{"compound": "trigonal Ni2PuSrP2", "space_group": "P-3m1, no. 164", "method": "r²SCAN", "states at Fermi level with spin-orbit coupling [per eV per atom]": 0.97}
{"compound": "monoclinic AuLa5S4", "space_group": "C2/m, no. 12", "method": "r2SCAN+rVV10", "states at Fermi level with spin-orbit coupling [per eV per atom]": 0.63}